DFT results

When Na3NiO3 (space group P-1) (temperature: 300) is calculated with Boltzmann equation in the hybrid HSE06, the average phonon linewidth as a percentage of frequency at 300 K from a BTE calculation at the HSE06 level is 4.24 % and the ratio of coherences' conductivity κ_C to total lattice thermal conductivity at 300 K (Boltzmann equation, HSE06) is 19.62 %.